Calculated properties

Task: estimate the DFT-r2SCAN result for a neutral missing N atom in ordered Ga0.125Al0.875N (Cm) (site 4b at 0.15 0.25 0.17, N-rich).
Answer: energy of formation with atoms fixed at their unrelaxed positions 6.00 eV and total magnetic moment change ΔM 1 μ_B